DFT results

When Fe3Ta2Hf in P4/mmm is calculated with PBEsol+SOC, the total spin moment is 1.90 μB per formula unit. When OsAg3Cl8 in C222 is calculated with r²SCAN+rVV10, the net magnetic moment is 0.00 μB/formula unit. We ran DFT-r2SCAN on Sb2TaVO8 in P-1 and found that its total magnetic moment per formula unit is 0.00 μB. When HfGe4Bi5 in P2/m is calculated with r²SCAN+rVV10, the total magnetic moment is 0.00 μB/formula unit. When CoPt7Si2 in I4/mmm is calculated with SCAN (remark: doubtful: the cell isn't fully relaxed; another spin order may be lower), the magnetic moment is 2.85 μB per formula unit. We ran r²SCAN+rVV10 on Ga2SiTe in P-3m1 and found that its magnetic moment per formula unit is 0.00 μB. We ran DFT-r2SCAN on Zr2Sc3N5 in Immm and found that its total magnetic moment per formula unit is 0.00 μB. We ran DFT-r2SCAN on AlFe14W in P4/mmm and found that its total spin moment is 34.11 μB per formula unit. We ran DFT (LDA) on L11 CuNi and found that its magnetic moment per formula unit is 0.00 μB. We ran vdW-DF-C09 on MnBr2 in P42/mnm (remark: not the ground state) and found that its magnetic moment per formula unit is 5.00 μB. When RuCs2H6Te in Cm is calculated with DFT-r2SCAN, the net moment per formula unit is 0.00 μB. We ran r²SCAN+rVV10 on GeNb2Te4 in P-1 and found that its total magnetic moment per formula unit is 0.00 μB.